Simulation summary

* Zn2HgTl2I6 [P-1]: r2SCAN+rVV10 unit cell volume (Z = 1) 411.5 Å³
* ZnMg3O4 [Pm-3m]: DFT-r2SCAN unit cell volume (8 atoms) 75.28 Å³
* cubic aluminium nitride [F-43m]: DFT-r2SCAN unit cell volume 83.44 Å³, number of formula units Z 4
* NiN6H12O4 [C2/m]: r2SCAN+rVV10 unit cell volume (Z = 2) 360.0 Å³, volume per atom 7.825 Å³
* CSi11 [P3m1]: GFN1-xTB (tight binding) unit cell volume (12 atoms) 242.1 Å³, volume per atom 20.18 Å³
* CaBi2O4 [Fd-3m]: CHGNet 0.3.0 (machine-learned potential) unit cell volume (Z = 8) 998.7 Å³
* RuSr2Si [P4/nmm]: r2SCAN+rVV10 unit cell volume 253.2 Å³, number of formula units Z 2, volume per atom 31.65 Å³
* TiAgO2F [I4/mcm]: DFT-r2SCAN unit cell volume (Z = 4) 229.8 Å³
* Ga2AlInP3As [Pm]: DFT-PBEsol unit cell volume 176.6 Å³, number of formula units Z 1, volume per atom 22.07 Å³
* ZnTl2 [I4/mcm]: DFT (LDA) unit cell volume (Z = 4) 273.3 Å³, volume per atom 22.77 Å³
* RbK2LaBr6 [R3]: MS0 unit cell volume (hexagonal axes) 1263 Å³, number of formula units Z 3
* Ba3Mo2As4 [C2/m]: DFT-r2SCAN unit cell volume 1589 Å³, number of formula units Z 6
* Rh6Sc5Si6 [Im-3m]: DFT-r2SCAN unit cell volume (34 atoms) 550.1 Å³, volume per atom 16.18 Å³
* CdZnGeSiO6 [R3]: PET-OMat-S (machine-learned potential) unit cell volume (hexagonal axes) 320.7 Å³, number of formula units Z 3
* Ir3Ru [Cmmm]: DFT-HSE06 unit cell volume 110.3 Å³, number of atoms in the cell 8
* RhCuK2Cl6 [P4/mnc]: HSEsol unit cell volume 442.2 Å³, number of formula units Z 2
* Ca4PBiO [I4mm]: DFT-PBE unit cell volume (Z = 2) 346.8 Å³
* InPtCu2 [I4/mmm]: SG4 unit cell volume 115.5 Å³, number of atoms in the cell 8
* SnHg2Zn2Te5 [R3m]: DFT-PBEsol unit cell volume (hexagonal axes, Z = 3) 998.0 Å³, volume per atom 33.27 Å³
* NpAuBa2S5 [Cmc21]: r2SCAN+rVV10 unit cell volume 929.2 Å³, number of atoms in the cell 36
* Ge2N2S [Cmc21]: DFT-HSE06 unit cell volume (Z = 4) 316.8 Å³, volume per atom 15.84 Å³
* UNi2P2 [P4/nmm]: MACE-MPA-0 (machine-learned potential) unit cell volume (Z = 2) 143.1 Å³
* CSi2 [I4/mmm]: DFT-PBEsol unit cell volume (6 atoms) 95.63 Å³
* Ru2TiLi [Fm-3m]: DFT-r2SCAN unit cell volume (16 atoms) 212.6 Å³, volume per atom 13.29 Å³